- CoLa5Rh (space group P21/m, monoclinic): r²SCAN energy above hull 62 meV/atom, cohesive energy 4.50 eV/atom, states at Fermi level 0.87 per eV per atom, unenhanced Sommerfeld coefficient 14.42 mJ/(mol K²), density 6.39 g/cm³
- AlLaNi2 (space group R-3m, rhombohedral): r²SCAN energy above hull 0.0 meV/atom, cohesive energy 4.71 eV/atom, states at Fermi level 0.65 per eV per atom, unenhanced Sommerfeld coefficient 6.16 mJ/(mol K²), density 6.38 g/cm³